Simulation summary

compound	symmetry	case	theory	result
hexagonal Zr$_{2}$S	P6$_{3}$/mmc	under uniaxial strain of +1.5% in the [0001] direction	DFT (r2SCAN)	lattice parameter a 3.432 Å; unit cell dimension c 12.10 Å; density 5.772 g/cm³; average distance from each atom to its closest neighbor 2.664 Å; shortest bond length from Zr to its first coordination sphere 2.664 Å; maximum distance from Zr to its first-shell neighbors 2.664 Å
orthorhombic Ru$_{3}$Ni	Pmm2	-	DFT (r2SCAN)	lattice parameter a 2.691 Å; b lattice parameter 4.176 Å; unit cell dimension c 4.571 Å; density 11.70 g/cm³; average distance from each atom to its closest neighbor 2.577 Å